| crystal | symmetry | case | functional | remark | result | expt. |
|---|---|---|---|---|---|---|
| Ni-Cu compound Ni$_{5}$Cu$_{7}$ | #65 | - | r2SCAN meta-GGA | - | orbital-resolved DOS at E$_{F}$ for Ni 3d (eV⁻¹ per Ni atom) 1.12; orbital-resolved DOS at E$_{F}$ for Cu 3d (eV⁻¹ per Cu atom) 0.13 | - |
| barium zinc oxide (BaZnO$_{2}$) | #63 | ε$_{biax}$ = +2% in the (010) plane | r2SCAN meta-GGA | - | strain energy 6.174 meV per atom; mean biaxial stress (tension positive) 3.307 GPa | - |
| RbTlY2S4 | P-6m2 | - | r²SCAN+rVV10 shifted to the HSE06 gap | - | energy at which direct absorption first reaches 1 per micrometre 3.67 eV; calculated offset of the absorption onset above the band gap 0.87 eV; energy at which direct absorption first reaches 10 per micrometre 3.91 eV; absorption coefficient at 589 nm from direct transitions 0.00 per μm; theoretical maximum power conversion efficiency of a 0.5 μm thick solar cell from direct absorption 0.5 % | - |
| strontium cadmium germanide (SrCdGe) | #62 | (1 0 1) facet, outermost layer SrGe, subsurface Sr | r2SCAN meta-GGA | - | vertical relaxation of surface strontium (negative towards the centre of the slab) 0.08 Å; vertical relaxation of surface germanium (negative towards the centre of the slab) -0.13 Å | - |
| Fe-Co-Ga compound FeCo$_{6}$Ga$_{3}$ | #11 | -3% [100] uniaxial strain | r2SCAN meta-GGA | - | N(E) within ~0.4 eV of E$_{F}$ 0.491 states/eV per atom; spin polarization P close to the Fermi level -31.36 %; maximum local spin moment 3.046 μB; strain energy 8.763 meV per atom; tension-positive uniaxial stress -8.162 GPa | - |
| ordered BaIn$_{1.5}$Ga$_{0.5}$O$_{4}$ | #143 | - | HISS | - | calculated direct gap E$_{g}$,dir 3.932 eV | - |
| ZnSeO$_{3}$·H$_{2}$O | #14 | - | r²SCAN+rVV10 | - | rms displacement u$_{rms}$ of Se along [100] at T = 298 K 0.095 Å; rms displacement u$_{rms}$ of Se along [010] at T = 298 K 0.106 Å; rms vibrational amplitude of selenium in the c direction at 298 K 0.089 Å; rms displacement u$_{rms}$ of O along [100] at T = 298 K 0.106 Å; rms displacement u$_{rms}$ of O along [010] at T = 298 K 0.140 Å; rms vibrational amplitude of oxygen in the c direction at 298 K 0.101 Å | - |
| pseudowollastonite-type BaGeO$_{3}$ | #15 | V$_\text{O}$, Wyckoff site 8f, x = 0.22, y = 0.41, z = 0.39 | r²SCAN with HSE06 band edges | further charges may be stable | no-phonon line energy for electron trapping by the defect in charge state +1 3.39 eV; lattice reorganization energy λ (e⁻ capture, initial q = +1) 1.26 eV; avg. phonon energy (e⁻ capture at q = +1) 58 meV; lower bound on the HR factor for electron capture at charge +1 22.0; classical barrier for nonradiative electron capture in the +1 charge state 0.89 eV; photoluminescence peak energy for radiative recombination of a conduction-band electron with the defect in charge state +1 2.12 eV | - |
| cubic TlMnCl$_{3}$ | - | - | r²SCAN0 | - | unit-cell parameter a 5.025 Å | a = 5.004 Å (G0, cubic perovskite, 300 K) |
| Mn2CrV3(PO4)6 | P1 | - | r²SCAN+U | - | mean onsite force constant of the manganese atoms 104 N/m; mean onsite force constant of the chromium atoms 380 N/m; mean onsite force constant of the vanadium atoms 390 N/m; mean onsite force constant of the phosphorus atoms 968 N/m; mean onsite force constant of the oxygen atoms 348 N/m | - |
| lutetium bismuth indium sulfide (Lu$_{2}$Bi$_{2}$In$_{2}$S$_{9}$) | #11 | - | r²SCAN+rVV10 | - | density 5.92 g cm⁻³; energy relative to the most stable decomposition products 20 meV per atom; atomization energy per atom 4.32 eV atom⁻¹ | - |
| Y-Cu compound YCu | #63 | - | r2SCAN meta-GGA | - | volume 21.5 Å³ per atom | - |